{"compound": "AgMnF6", "space_group": "P-1, triclinic", "method": "the RPA on the spins' coupling (on r2SCAN+U's orbitals)", "FM stabilisation energy in the random-phase approximation (RPA) [meV per magnetic atom]": -13}
{"compound": "RhPdCu", "space_group": "P4/nmm, tetragonal", "method": "r2SCAN", "EFG tensor eigenvalue Vzz for Cu [×10²¹ V/m²]": -0.12, "(Vxx − Vyy)/Vzz at the Cu site": 0.00, "magnitude of CQ(Cu) [MHz]": 0.630, "highest NQR transition frequency for Cu [MHz]": 0.315}
{"compound": "CdGeO3 ilmenite", "space_group": "R-3, rhombohedral", "system": "absolute temperature 300 K", "method": "r2SCAN", "frequency at which the normalised accumulated lattice thermal conductivity for 100 nm crystallites reaches 50% [cm⁻¹]": 80, "frequency at which the normalised accumulated lattice thermal conductivity for 100 nm crystallites reaches 90% [cm⁻¹]": 239}
{"compound": "LaMg2AuSn", "space_group": "I4mm, tetragonal", "system": "119Sn Mössbauer spectrum", "method": "r2SCAN", "Sn isomer shift δ (vs. CaSnO3 or SnO2) [mm/s]": 1.82, "quadrupolar splitting for Sn [mm/s]": -0.76, "EFG tensor eigenvalue Vzz for Sn [×10²¹ V/m²]": 9.17, "(Vxx − Vyy)/Vzz at the Sn site": 0.00}
{"compound": "CuHg2BS4", "space_group": "I-4, tetragonal", "method": "r2SCAN+SOC", "remark": "The undoped crystal's own electrons and holes change the coefficient by 10 μV/K or more up to 10¹⁹ per cm³ at 600 K and up to 10²⁰ at 900 K, and the second set's often at heavier doping and lower temperature too. Those values, of which some even have their sign reversed, hang on the gap, and on giving electrons and holes the same relaxation time. r2SCAN usually makes a gap too narrow. HSE06 gives these bands a gap of 1.27 eV", "thermoelectric power of the undoped crystal at 300 K with density-of-states scattering [μV/K]": -716, "thermoelectric power of the undoped crystal at 600 K with density-of-states scattering [μV/K]": -335, "thermoelectric power of the undoped crystal at 900 K with density-of-states scattering [μV/K]": -206}
{"compound": "MgPt2Ga", "space_group": "I4/mmm", "method": "LDA (VWN)", "density of states within about 0.2 eV of the Fermi energy [states/eV per atom]": 0.214, "avg. Fermi velocity vF [10⁵ m/s]": 10.69}
{"compound": "Mn2Ge(0001) slab", "space_group": "P63/mmc, hexagonal", "system": "outermost layer Mn, subsurface MnGe and Mn", "method": "r2SCAN", "E_vac − EF [eV]": 3.40}
{"compound": "MoO3", "space_group": "R3c, rhombohedral", "method": "r2SCAN", "bulk modulus B [GPa]": 34}
{"compound": "TlCd3(CO3)4", "space_group": "R32, rhombohedral", "method": "HSE06", "calculated minimum vertical gap between the valence and conduction bands [eV]": 1.22, "calculated band gap with SOC [eV]": 1.12}
{"compound": "Bi2S6O21", "space_group": "P-1, triclinic", "system": "V_O, 2i site at (0.23, 0.7, 0.03)", "method": "r2SCAN with HSE06 band edges", "remark": "further charges may be stable", "number of unpaired electrons (q = +2)": 0.00, "number of unpaired electrons (q = 0)": 0.00, "number of unpaired electrons (q = -1)": 1, "number of unpaired electrons (q = -2)": 0.00}
{"compound": "Tl4AcNp3O12", "space_group": "C2/m, monoclinic", "method": "r2SCAN+U", "number of 2p electrons per oxygen atom in filled states": 4.6, "band center ε_2p − E_VBM of occupied O states [eV]": -2.64}
{"compound": "Ag2CdSiSeS3", "space_group": "Cm, monoclinic", "method": "r2SCAN", "Frohlich constant for electrons": 0.556, "e⁻ polaron binding energy [meV]": 16, "electron polaron mass [m_e]": 0.22, "dimensionless Fröhlich hole–phonon coupling constant": 1.38, "stabilisation energy of the hole polaron [meV]": 40, "polaron-renormalised hole mass [m_e]": 1.5}